| Compound | Space group | System | Theory | Remark | Result |
|---|---|---|---|---|---|
| GaNi12Mn3 | P4/mmm, No. 123 | - | r2SCAN | - | magnetisation 1.14 T; spin polarisation at Fermi level -36 % |
| KBiHgS3 | P21/m | - | r2SCAN+rVV10 shifted to the HSE06 gap | - | computed onset above band gap 0.05 eV; onset of direct absorption at 10 per μm 2.89 eV; direct absorption at 589 nm 0.00 per μm; efficiency of an ideal solar cell 0.5 μm thick by direct absorption 11.8 % |
| In29.7Ga7.3Zn3.7O59.3 glass | - | - | r2SCAN with HSE06's shift | a learned potential made the glass | refractive index at 633 nm 2.105 |
| Al6AgCuNb4 | C2/m, No. 12 | - | r2SCAN | - | density 6.100 g/cm³; mean distance to the nearest neighbour 2.754 Å; lattice constant a 7.878 Å; lattice constant b 7.785 Å; lattice constant c 6.558 Å; β of the conventional cell 107.4 ° |
| CuTiGe | Pnma, No. 62 | - | r2SCAN | - | quadrupole coupling size (Cu) 4.54 MHz; highest NQR line (Cu) 2.48 MHz; field gradient Vzz (Ge) 6.34 ×10²¹ V/m²; field gradient's asymmetry (Ge) 0.15; quadrupole coupling size (Ge) 30.1 MHz; highest NQR line (Ge) 5.00 MHz |
| MgCoGe | P4/nmm, No. 129 | - | PBEsol | - | density of states within about 0.2 eV of the Fermi level 0.610 states/eV per atom |
| SrCaTeSe | R3m | Li on Ca's site, in the growth that favours it most | r2SCAN+rVV10 with HSE06 band edges | further charges may be stable | formation energy with Fermi level in mid gap 0.11 eV |
| MgSr4Si2N6 | Fddd, No. 70 | - | r2SCAN | - | rms displacement along one axis at 0 K (Sr) 0.041 Å; rms displacement along one axis at 0 K (Mg) 0.052 Å; rms displacement along one axis at 0 K (Si) 0.041 Å; rms displacement along one axis at 0 K (N) 0.058 Å |
| Ni3MgO7 | R-3, No. 148 | - | r2SCAN | - | volume 10 Å³ per atom |
| AgLa4Se7 | C2/m, No. 12 | - | WC | - | density of states within about 0.4 eV of the Fermi level 0.098 states/eV per atom |
| C10H14CuN4O12 | P-1, No. 2 | - | r2SCAN+rVV10 | - | electron density of states mass 9.1 m_e; effective density of conduction states at 300 K 6.9e+20 per cm³; distance to the next conduction band of its spin 1.36 eV; distance to the conduction bottom of the other spin 1.41 eV; hole mass 43 m_e; hole density of states mass 10 m_e |
| CoLa2BaS5 | I4/mcm, No. 140 | calculated at 600 K | r2SCAN | - | median free path (heat carriers) 8.7 nm; median speed (heat carriers) 2.4 km/s; median lifetime (heat carriers) 3.4 ps |